Computed values

We ran r2SCAN meta-GGA on Ba3Ru2O9 in #167 and found that its magnetic moment per formula unit is 4.00 μB.
We ran PBEsol+SOC on CrNi2Rh in #123 and found that its net moment is 1.43 μB/formula unit.
When Sr3YCo2O8 in #6 is calculated with r2SCAN+U, the net magnetic moment per f.u. is 3.00 μ_B.
When Fe3Co4Ge in #229 is calculated with r2SCAN meta-GGA, the net magnetic moment is 15.7 μB per formula unit.
When Cu4Te3Se in #31 is calculated with r2SCAN meta-GGA, the total magnetic moment is 0.00 μB/formula unit.
When CeMn3Rh4O12 in #204 is calculated with r2SCAN+U, the total moment μ_tot is 5.0 μB per formula unit.
We ran r2SCAN meta-GGA on LiIr2Ge in #225 and found that its magnetic moment per formula unit is 0.00 μB.
When YMoC2 in Pnma is calculated with GGA-PBEsol, the magnetic moment is 0.00 μB per formula unit.
When Bi5O5ICl4 in P4/ncc is calculated with r2SCAN+rVV10, the magnetic moment per formula unit is 0.00 μB.
We ran r2SCAN meta-GGA on C4N6 in Cmce and found that its total magnetic moment is 0.00 μB/formula unit.
When SnGeS2 in #26 is calculated with r2SCAN meta-GGA, the net moment is 0.00 μB/formula unit.
When MnWCr4 in #51 is calculated with GGA-PBEsol (remark: another spin order may be lower), the magnetic moment is 2.70 μB/formula unit.
When Ra9Hg2Se9 in #139 is calculated with r2SCAN+rVV10, the total magnetic moment per formula unit is 0.00 μB.
We ran r2SCAN+rVV10 on K2Ti2O5 in C2/m and found that its total spin moment is 0.00 μB/formula unit.
When SrMgS2 in #166 is calculated with r2SCAN+rVV10, the net magnetic moment is 0.00 μB/formula unit.
We ran HSEsol on Mo2VSnS8 in #187 (remark: another spin order may be lower) and found that its net moment is 1.05 μB/formula unit.
We ran r2SCAN meta-GGA on HfB2O5 in #141 and found that its magnetic moment is 0.00 μB/formula unit.
We ran GGA-PBEsol on Mn4Ru2AlGa5 in #107 (remark: not the ground state; doubtful: it relaxed to a cell whose proportions differ from the given one's by over 8%) and found that its magnetic moment is 8.28 μB/formula unit.
We ran PBEsol+U on layered perovskite K2NiF4 and found that its total moment μ_tot is 0.00 μB per formula unit.
We ran r2SCAN meta-GGA on CoPd6Cu in C2/m and found that its magnetic moment is 3.67 μB/formula unit.
We ran revPBE+D3 on C14 TaMn2 (remark: in its own antiferromagnetic order) and found that its total spin moment per formula unit is 0.00 μB.
When K3SbS4 in #161 is calculated with r2SCAN meta-GGA, the magnetic moment is 0.00 μB per formula unit.
When Sr2ZnN2 in #139 is calculated with GGA-PBE, the net moment per formula unit is 0.00 μB.
We ran GGA-PBE on SiB4N5 in #5 and found that its magnetic moment per formula unit is 0.00 μB.